When electrons in Ba2TeSe3 in Immm is calculated with r2SCAN with spin–orbit coupling (remark: The undoped crystal's own electrons and holes change the coefficient by 10 μV/K or more up to 10²¹ per cm³ at 300 K, up to 10²¹ at 600 K and up to 10²¹ at 900 K, and the second set's often at heavier doping and lower temperature too. Those values, of which some even have their sign reversed, hang on the overlap, and on giving electrons and holes the same relaxation time. r2SCAN can close a real gap. HSE06 gives these bands no gap), the S (300 K, doping 1e+18 cm⁻³) is 2 μV K⁻¹, the S (300 K, doping 1e+19 cm⁻³) is 1 μV K⁻¹ and the S (300 K, doping 1e+20 cm⁻³) is -5 μV K⁻¹.
When holes in BaSrMg2F8 in I-4 is calculated with r2SCAN with spin–orbit coupling (remark: The holes are so heavy that they may hop rather than move in bands, which the calculation assumes), the S (300 K, doping 1e+18 cm⁻³) is 786 μV K⁻¹, the S (300 K, doping 1e+19 cm⁻³) is 588 μV K⁻¹, the S (300 K, doping 1e+20 cm⁻³) is 391 μV K⁻¹ and the S (300 K, doping 1e+21 cm⁻³) is 201 μV K⁻¹.